Crystal; Symmetry; Case; Functional; Remark; Result; measured
Ca2SbI; R-3m; -; PBEsol; -; "heat capacity at constant pressure at 300 K 99.96 J/(mol K); entropy at 298.15 K 175.52 J/(mol K); long-wavelength refractive index (mean over directions) 2.693"; -
Bi3Zn2Ti2La4AsO4; Fmm2; -; PBEsol+DMFT; -; electronic heat capacity coefficient γ 28.58 mJ/(mol K²); -
Cu4PdO5; P42/m; -; r²SCAN, quasi-harmonic to first order, at constant pressure, with the electrons' part, if any; -; heat capacity at constant pressure at 300 K by r2SCAN 197 J/(mol K); -
lithium cobalt carbide LiCo3C; Pm-3m; -; PBEsol+DMFT; -; electronic heat capacity coefficient γ 60.70 mJ/(mol K²); -
Y3MgAu2; P4/mmm; -; r2SCAN; -; "energy above hull 74 meV/atom; cohesive energy 4.14 eV/atom; states at Fermi level 0.67 per eV per atom; unenhanced Sommerfeld coefficient 9.42 mJ/(mol K²); density 7.70 g/cm³; formation energy with spin-orbit coupling -0.668 eV/atom"; -
Ti-Co-Al compound Ti4CoAl3; Cm; -; PBEsol+DMFT; -; electronic heat capacity coefficient γ 22.256 mJ/(mol K²); -
nickel vanadium sulfide NiV2S6; C2/m; -; r²SCAN+rVV10; -; "energy above hull 97 meV/atom; cohesive energy 4.46 eV/atom; states at Fermi level 0.19 per eV per atom; unenhanced Sommerfeld coefficient 3.96 mJ/(mol K²); density 3.81 g/cm³"; -
FeCo2Al8; Immm; (001) surface, 15.9 Å film; PBEsol+DMFT; not the ground state; electronic heat capacity coefficient γ 13.95 mJ/(mol K²); -
Ti-V-Sn compound Ti6VSn; Amm2; -; r2SCAN; -; "energy above hull 67 meV/atom; cohesive energy 4.61 eV/atom; states at Fermi level 0.89 per eV per atom; unenhanced Sommerfeld coefficient 16.72 mJ/(mol K²); density 5.38 g/cm³; formation energy with spin-orbit coupling -0.108 eV/atom"; -
barium nickel molybdenum oxide BaNiMo2O8; R-3; -; r²SCAN+U; -; "vibrational entropy (50 K) 31 J/(mol K); vibrational entropy (100 K) 90 J/(mol K); vibrational entropy (200 K) 197 J/(mol K); vibrational entropy (298 K) 280 J/(mol K); vibrational entropy (600 K) 456 J/(mol K); vibrational entropy (1000 K) 600 J/(mol K)"; -
NbSeS; Pm; -; PBEsol+DMFT; -; electronic heat capacity coefficient γ 5.070 mJ/(mol K²); -
Mg-Y-Au-Ag compound MgYAuAg; F-43m; -; r2SCAN; -; "lowest optical phonon at the zone centre (negative if imaginary) 64.90 cm⁻¹; mean linear thermal expansion coefficient at 300 K 16.12 10⁻⁶/K; mean Grüneisen parameter at 300 K 2.033; heat capacity at constant pressure at 300 K 100.92 J/(mol K); entropy at 298.15 K 177.92 J/(mol K)"; -
Ti-Ir compound TiIr3; R-3m; -; PET-OMAD-S (machine-learned potential); -; "mean linear thermal expansion coefficient at 300 K 7.900 10⁻⁶/K; mean Grüneisen parameter at 300 K 2.509; heat capacity at constant pressure at 300 K 96.20 J/(mol K); entropy at 298.15 K 132.08 J/(mol K)"; -
Ba-Zn-Ga compound Ba2Zn3Ga2; C2/m; -; r2SCAN; -; "energy above hull 71 meV/atom; cohesive energy 2.35 eV/atom; states at Fermi level 0.64 per eV per atom; unenhanced Sommerfeld coefficient 10.50 mJ/(mol K²); density 5.44 g/cm³"; -
zinc scandium nitride ZnSc4N3; P63/mmc; -; r²SCAN, harmonic, at constant volume; -; harmonic heat capacity at 298 K by r2SCAN 160.0 J/(mol K); -
ErCrO4; I4122; -; r²SCAN+U; -; "vibrational entropy (50 K) 7.8 J/(mol K); vibrational entropy (100 K) 31.8 J/(mol K); vibrational entropy (200 K) 82.2 J/(mol K); vibrational entropy (298 K) 123.0 J/(mol K); vibrational entropy (600 K) 211.2 J/(mol K); vibrational entropy (1000 K) 283.2 J/(mol K)"; -
Ca-Rh-Ga compound CaRhGa2; Cmcm; -; r2SCAN; -; "energy above hull 27 meV/atom; cohesive energy 3.99 eV/atom; states at Fermi level 0.48 per eV per atom; unenhanced Sommerfeld coefficient 4.48 mJ/(mol K²); density 6.17 g/cm³"; -
LaCu2Al4Si; P4/nmm; -; r2SCAN; -; "energy above hull 0.0 meV/atom; cohesive energy 4.32 eV/atom; states at Fermi level 0.21 per eV per atom; unenhanced Sommerfeld coefficient 3.92 mJ/(mol K²); density 4.78 g/cm³"; -
calcium palladium silver arsenide Ca2Pd4AgAs3; P-4m2; -; r2SCAN; -; "energy above hull 81 meV/atom; cohesive energy 3.91 eV/atom; states at Fermi level 0.51 per eV per atom; unenhanced Sommerfeld coefficient 11.9 mJ/(mol K²); density 7.26 g/cm³"; -
Hf3FeGe3; C2/m; -; r2SCAN; -; "energy above hull 35 meV/atom; cohesive energy 5.66 eV/atom; states at Fermi level 0.40 per eV per atom; unenhanced Sommerfeld coefficient 6.58 mJ/(mol K²); density 11.22 g/cm³; formation energy with spin-orbit coupling -0.601 eV/atom"; -
B0.63Si0.2Ba0.17O1.52 glass; -; -; r²SCAN+rVV10; a learned potential made the glass; "vibrational entropy at 300 K 1.88 k_B per atom; zero-point energy 112 meV/atom"; -
MnCrVSe4; Cm; -; r2SCAN; -; "energy above hull 61 meV/atom; cohesive energy 3.95 eV/atom; states at Fermi level 0.34 per eV per atom; unenhanced Sommerfeld coefficient 5.67 mJ/(mol K²); density 5.55 g/cm³"; -
ZrTiVN3; P3m1; -4.5% biaxial strain in the (11-20) plane, other dimensions held; PBEsol+DMFT; -; electronic heat capacity coefficient γ 10.782 mJ/(mol K²); -
actinium gold oxide Ac2AuO2; I4/mmm; -; r2SCAN; -; "energy above hull 0.0 meV/atom; cohesive energy 5.94 eV/atom; states at Fermi level 0.34 per eV per atom; unenhanced Sommerfeld coefficient 3.95 mJ/(mol K²); density 9.63 g/cm³; formation energy with spin-orbit coupling -2.701 eV/atom"; -
nalipoite (Li2NaPO4); -; -; r2SCAN; -; "vibrational entropy (50 K) 5.6 J/(mol K); vibrational entropy (100 K) 27.2 J/(mol K); vibrational entropy (200 K) 78.4 J/(mol K); vibrational entropy (298 K) 126.4 J/(mol K); vibrational entropy (600 K) 236.0 J/(mol K); vibrational entropy (1000 K) 329.6 J/(mol K)"; -
rock-salt MgO; -; -; PBEsol, harmonic, at constant volume; -; harmonic heat capacity at 298 K by PBEsol 37.2 J/(mol K); heat capacity 8.94 cal/(mol K) (periclase, 298 K)
SrAl2Se2S2; Cccm; -; r²SCAN+rVV10; -; "vibrational entropy (50 K) 23.8 J/(mol K); vibrational entropy (100 K) 72.1 J/(mol K); vibrational entropy (200 K) 153.3 J/(mol K); vibrational entropy (298 K) 212.1 J/(mol K); vibrational entropy (600 K) 326.2 J/(mol K); vibrational entropy (1000 K) 413.7 J/(mol K)"; -
VRuPtAu; Pmmm; -1.5% biaxial strain in the (100) plane; PBEsol+DMFT; -; electronic heat capacity coefficient γ 21.100 mJ/(mol K²); -
PtSc6O12; R-3; -; r2SCAN; -; "energy above hull 73 meV/atom; cohesive energy 6.45 eV/atom; states at Fermi level 0.18 per eV per atom; unenhanced Sommerfeld coefficient 8.2 mJ/(mol K²); density 5.06 g/cm³; formation energy with spin-orbit coupling -3.098 eV/atom"; -
NbHfCSi; P-3m1; -; PBEsol+DMFT; -; electronic heat capacity coefficient γ 3.616 mJ/(mol K²); -
CrNi14Ir; Amm2; -; r2SCAN; -; "energy above hull 57 meV/atom; cohesive energy 4.71 eV/atom; states at Fermi level 1.10 per eV per atom; unenhanced Sommerfeld coefficient 41.4 mJ/(mol K²); density 10.08 g/cm³; formation energy with spin-orbit coupling 0.024 eV/atom"; -
Y3SbAs2; Immm; -; r²SCAN+rVV10; -; "energy above hull 31 meV/atom; cohesive energy 5.32 eV/atom; states at Fermi level 0.10 per eV per atom; unenhanced Sommerfeld coefficient 1.38 mJ/(mol K²); density 5.70 g/cm³; formation energy with spin-orbit coupling -1.660 eV/atom"; -